First-principles data

monoclinic Ag1 Se3 Te1 [C2/m] | r2SCAN+rVV10 | reflectance (450 nm): 59 % | reflectance (550 nm): 58 % | reflectance (633 nm): 56 % | reflectance (650 nm): 56 %
tetragonal Cu1 Rh4 Ti5 [P4/mmm] | r²SCAN | reflectance (450 nm): 44 % | reflectance (550 nm): 36 % | reflectance (633 nm): 44 % | reflectance (650 nm): 45 %
Mg2NbIr3 [Cmmm] | r²SCAN | reflectance (450 nm): 51 % | reflectance (550 nm): 49 % | reflectance (633 nm): 50 % | reflectance (650 nm): 50 %
HfZrPd2Ag2In2 [P-4m2] | r²SCAN | reflectance (450 nm): 40 % | reflectance (550 nm): 38 % | reflectance (633 nm): 46 % | reflectance (650 nm): 48 %
Zr5CdPb3 [P63/mcm] | r²SCAN | reflectance (450 nm): 44 % | reflectance (550 nm): 47 % | reflectance (633 nm): 51 % | reflectance (650 nm): 51 %
rhombohedral Cu1 Ni2 Sr1 [R-3m] | r²SCAN | reflectance (450 nm): 50 % | reflectance (550 nm): 54 % | reflectance (633 nm): 53 % | reflectance (650 nm): 53 %
orthorhombic Ba1 Bi1 Pd1 Sn1 [Cmcm] | r2SCAN+rVV10 | reflectance (450 nm): 42 % | reflectance (550 nm): 52 % | reflectance (633 nm): 55 % | reflectance (650 nm): 55 %
Ba3Mg3Zn8 [Immm] | r²SCAN | reflectance (450 nm): 57 % | reflectance (550 nm): 68 % | reflectance (633 nm): 69 % | reflectance (650 nm): 69 %